ScK2HCl6 (C2/m) was studied in r2SCAN+rVV10, where its CBM effective mass equals 8.80 m_e.

SnBa3O (Imma) was studied in r2SCAN+rVV10, where its elastic modulus c11 equals 81.1 GPa, its elastic modulus c12 equals 23.9 GPa, its elastic modulus c13 equals 22.5 GPa, its elastic modulus c22 equals 77.3 GPa, its elastic modulus c23 equals 25.9 GPa and its elastic modulus c33 equals 77.5 GPa.

C4Cl4S3 (P-1) (P = 3 GPa) was studied in GLLB-SC, where its hole effective mass (harmonic mean over directions) equals 4.907 m_e.

an AlGaPd(10-11) slab (R-3m) was studied in r2SCAN, where its work function φ equals 4.2 eV.

Within HSE06 + spin-orbit coupling, mobile electrons in matlockite-type strontium chloride fluoride (P4/nmm) is found to have a S at carrier concentration 1e+18 cm⁻³ and T = 600 K of -511 μV K⁻¹, a S at carrier concentration 1e+19 cm⁻³ and T = 600 K of -315 μV K⁻¹ and a S at carrier concentration 1e+20 cm⁻³ and T = 600 K of -139 μV K⁻¹.

Within r2SCAN, stannic pyrophosphate (SnP2O7) (P21/c) is found to have an average vibrational frequency of the tin atoms of 213 1/cm, an average vibrational frequency of the phosphorus atoms of 658 1/cm and an average vibrational frequency of the oxygen atoms of 532 1/cm.

GdV(PO4)2 (C2) (at 600 K) was studied in r2SCAN+U, where its lattice thermal conductivity κ_L equals 2.0 W/(m K), its isotopically pure lattice thermal conductivity equals 2.0 W/(m K), its lattice thermal conductivity κ_L for 100 nm grains equals 1.7 W/(m K), its lattice contribution to the thermal diffusivity equals 0.65 mm²/s, its isochoric volumetric heat capacity equals 3.01 MJ/(m³ K) and its heat-capacity-weighted anharmonic phonon linewidth as a percentage of frequency equals 4.4.

Sn-119 Mossbauer data on SnInSe2 (I4mm) was studied in r2SCAN+rVV10, where its Sn IS vs. CaSnO3 or SnO2 equals 3.05 mm/s, its QS(Sn) equals 1.17 mm/s, its Sn-site V_zz equals -14.1 ×10²¹ V/m² and its EFG asymmetry parameter η at the Sn site equals 0.00.

A Li_Mg center in chalcopyrite magnesium silicon diphosphide (in the growth environment that most promotes this defect) was studied in r2SCAN with HSE06 band edges (remark: further charges may be stable), where its defect formation energy ΔH_D,q (q = +1, E_F = E_V) equals 1.75 eV, its defect formation energy ΔH_D,q (q = 0, E_F = E_V) equals 1.19 eV and its defect formation energy ΔH_D,q (q = -1, E_F = E_V) equals 1.65 eV.

Within r2SCAN, calcium monoaluminate (CaAl2O4) (P21) is found to have a CBM effective mass of 0.46 m_e.

Within r2SCAN, Y3Au4Ga7 (C2/m) is found to have an unscreened plasma energy of the conduction electrons of 3.89 eV, an unscreened plasma energy (minimum over polarisation directions) of 2.99 eV, a lowest plasmon energy of 14.20 eV, a −ε_1/ε_2 at 633 nm of 0.47, an opaque-surface solar absorptance α_sol of 35 % and a daylight transmission at 10 nm thickness of 22 %.

NpP2BrO8 (P-1) was studied in HSE06, where its calculated smallest valence-to-conduction band separation at the same k-point equals 1.86 eV.

Sr2Pd (Pnma) was studied in r2SCAN, where its Sr 4d partial density of states at the Fermi level per eV per Sr atom equals 0.37 and its Pd 4d partial density of states at the Fermi level per eV per Pd atom equals 0.065.

Within HSE06, K6O9S2 (Fm-3m) is found to have a calculated smallest valence-to-conduction band separation at the same k-point of 3.78 eV and a calculated energy gap including spin-orbit interaction of 3.75 eV.

Within r2SCAN, CaScO4B (Pnma) is found to have a F_vib including zero-point energy at 50 K of 87 meV per atom, a F_vib including zero-point energy at 100 K of 86 meV per atom, a F_vib including zero-point energy at 200 K of 79 meV per atom, a F_vib including zero-point energy at 298 K of 66 meV per atom, a F_vib including zero-point energy at 600 K of -7 meV per atom and a F_vib including zero-point energy at 1000 K of -157 meV per atom.

AlB2P3 (P3m1) was studied in PBEsol, where its average volume per atom equals 14 Å3/atom.

ScHfFeCo (F-43m) was studied in r2SCAN, where its R at λ = 450 nm equals 49 %, its R at λ = 550 nm equals 48 %, its R at λ = 633 nm equals 53 % and its R at λ = 650 nm equals 54 %.

Within r2SCAN, NaCsPH (P3m1) is found to have a calculated maximum gap around the Fermi energy of 1.509 eV and a calculated E_gap (HOMO-LUMO) of 1.509 eV.

Within HSE06 + spin-orbit coupling, Ir4Si5 (P21/m) is found to have a relaxation-time-normalized electrical conductivity of the undoped crystal along its most conductive axis at 300 K of 590 ×10¹⁸ per Ω m s, a relaxation-time-normalized electrical conductivity of the undoped crystal along its most conductive axis at 600 K of 590 ×10¹⁸ per Ω m s, a relaxation-time-normalized electrical conductivity of the undoped crystal along its most conductive axis at 900 K of 590 ×10¹⁸ per Ω m s, a σ/τ (no doping, second principal direction, T = 300 K) of 170 ×10¹⁸ per Ω m s, a σ/τ (no doping, second principal direction, T = 600 K) of 170 ×10¹⁸ per Ω m s and a σ/τ (no doping, second principal direction, T = 900 K) of 170 ×10¹⁸ per Ω m s.

Within r2SCAN, Hf3TaAl2C2 (P3m1) is found to have a ΔE_f of -0.7 eV per atom.

A Hf_Ti center in titanium disilicide (TiSi2) (C2/c) (on 1 of 10 sublattice sites) was studied in PBEsol, where its D(E) averaged from about 0.4 eV below to about 0.4 eV above E_F equals 0.283 states/eV per atom.

Within r2SCAN, B2 NiMn is found to have a max. phonon frequency of 287 1/cm, a phonon band centre of 207 1/cm, a T_D derived from the average phonon frequency of 396 K, a widest gap in the phonon density of states of 0 1/cm, a ZPE of 38.4 meV per atom and a specific heat capacity at constant volume c_V (T = 298 K) of 0.403 J/g·K. When NiMn (L1_0, P4/mmm) is measured, the Debye temperature is 422 K (calorimetric, low-temperature specific heat).

HfK2I6 (R-3) was studied in rVV10, where its average volume per atom equals 41 Å3/atom.

RuHf7O16 (P1) was studied in r2SCAN, where its rigidity modulus equals 100 GPa and its Young modulus equals 249 GPa.